Computed values

chromium arsenide (P4/nmm, no. 129); DFT-r2SCAN; volume of the unit cell (Z = 2): 66.88 Å³
MnCoGe (P6$_3$/mmc, no. 194); DFT (LDA); volume of the unit cell (Z = 2): 67.73 Å³
ZnPb3S4 (Pm-3m); SevenNet-l3i5 (machine-learned potential); volume of the unit cell (8 atoms): 199.6 Å³
SiGeN$_2$O (Cc, no. 9); DFT-PBEsol; volume of the unit cell: 257.8 Å³; number of formula units Z: 4